{"formula": "monoclinic La2Ag3Au2", "sg": "C2/m", "xc": "DFT-r2SCAN", "volume of the unit cell (Z = 2) [Å³]": 326.2}
{"formula": "tetragonal Ca2NiN2", "sg": "I4/mmm", "xc": "DFT-r2SCAN", "cell volume V [Å³]": 153.7, "number of formula units Z": 2, "volume per atom [Å³]": 15.37}
{"formula": "hexagonal CdZnSSe", "sg": "P6_3mc", "xc": "PET-OMat-S (machine-learned potential)", "unit cell volume (8 atoms) [Å³]": 199.0, "volume per atom [Å³]": 24.88}
{"formula": "tetragonal Ag2Ga3As4", "sg": "P-4m2", "xc": "DFT-r2SCAN", "cell volume V (9 atoms) [Å³]": 198.3, "volume per atom [Å³]": 22.03}
{"formula": "tetragonal SrCaNb2O6", "sg": "P4/mmm", "xc": "WC", "unit cell volume [Å³]": 128.5, "number of atoms in the cell": 10, "volume per atom [Å³]": 12.85}
{"formula": "rhombohedral Ta2Nb3Ru3", "sg": "R3m", "xc": "DFT-r2SCAN", "conventional cell volume (hexagonal axes) [Å³]": 387.6, "number of atoms in the cell": 24}
{"formula": "trigonal Hf3ZrBi2As2", "sg": "P3m1", "xc": "DFT-PBEsol", "unit-cell volume [Å³]": 176.0, "number of atoms in the cell": 8, "volume per atom [Å³]": 22.00}
{"formula": "rhombohedral Li2NiCo3O8", "sg": "R3m", "xc": "DFT-PBE", "conventional cell volume (hexagonal axes) [Å³]": 392.7, "number of atoms in the cell": 42}
{"formula": "monoclinic Y3PO3", "sg": "C2/m", "xc": "DFT-r2SCAN", "cell volume [Å³]": 479.6, "number of formula units Z": 4}
{"formula": "B2 PdAl", "xc": "SevenNet-l3i5 (machine-learned potential)", "unit-cell volume [Å³]": 29.11, "number of formula units Z": 1, "volume per atom [Å³]": 14.56}
{"formula": "hexagonal Co4PtNi", "sg": "P6/mmm", "xc": "DFT-r2SCAN", "volume of the unit cell (6 atoms) [Å³]": 70.61}
{"formula": "orthorhombic Ta2MoC3", "sg": "Immm", "xc": "DFT-r2SCAN", "cell volume V [Å³]": 130.6, "number of atoms in the cell": 12}
{"formula": "monoclinic Pb5Tc2O12", "sg": "C2/c", "xc": "DFT-r2SCAN", "unit cell volume [Å³]": 1550, "number of formula units Z": 4}
{"formula": "rhombohedral Hf2CO", "sg": "R-3m", "xc": "DFT-r2SCAN", "unit cell volume (hexagonal axes) [Å³]": 146.5, "number of atoms in the cell": 12}
{"formula": "CuZnScS3", "sg": "R3m", "xc": "DFT-r2SCAN", "unit cell volume (hexagonal axes) [Å³]": 334.6, "number of formula units Z": 3}
{"formula": "CoPt2Pd5", "sg": "I4/mmm", "xc": "DFT-r2SCAN", "unit cell volume [Å³]": 235.7, "number of atoms in the cell": 16, "volume per atom [Å³]": 14.73}
{"formula": "tetragonal InMg5", "sg": "P4/mmm", "xc": "BEEF-vdW", "conventional cell volume (Z = 1) [Å³]": 140.6, "volume per atom [Å³]": 23.44}
{"formula": "cubic Cr3Si", "sg": "Fm-3m", "xc": "PET-OMat-S (machine-learned potential)", "conventional cell volume (Z = 4) [Å³]": 188.5}
{"formula": "3R-NbS2", "sg": "R3m", "xc": "PBE+D3(BJ)", "unit cell volume (hexagonal axes) [Å³]": 166.2, "number of formula units Z": 3}
{"formula": "rhombohedral Mg2Zn3SSe4", "sg": "R3m", "xc": "PET-OMat-S (machine-learned potential)", "unit-cell volume (hexagonal axes) [Å³]": 725.7, "number of formula units Z": 3}
{"formula": "zinc-blende SiGe", "sg": "F-43m", "xc": "MACE-MPA-0 (machine-learned potential)", "unit cell volume [Å³]": 173.6, "number of formula units Z": 4}
{"formula": "Nb2MoAl", "sg": "Ama2", "xc": "DFT-HSE06", "unit cell volume (Z = 4) [Å³]": 262.2}
{"formula": "monoclinic Pt2SnBi2", "sg": "P2_1/m", "xc": "r2SCAN+rVV10", "conventional cell volume (10 atoms) [Å³]": 249.1}
{"formula": "tetragonal Au2ZnGeS4", "sg": "I-42m", "xc": "rev-vdW-DF2", "conventional cell volume [Å³]": 346.1, "number of atoms in the cell": 16}